Computed values

At the r2SCAN+rVV10 level, type-II clathrate Na$_{3}$Si$_{17}$ shows a unit cell volume of 3171 Å³ and a number of atoms in the cell of 160.
At the PET-OMat-S (machine-learned potential) level, BaCuAs (P-6m2) shows a unit cell volume (3 atoms) of 76.94 Å³.
According to MACE-MPA-0 (machine-learned potential), hexagonal NiB (P6$_{3}$/mmc) has a unit cell volume of 33.50 Å³, a number of atoms in the cell of 4 and a volume per atom of 8.376 Å³.
According to PET-MAD-S 1.6 (machine-learned potential), monoclinic TlCu$_{3}$S$_{2}$ (C2/m) has a unit cell volume (Z = 4) of 433.0 Å³ and a volume per atom of 18.04 Å³.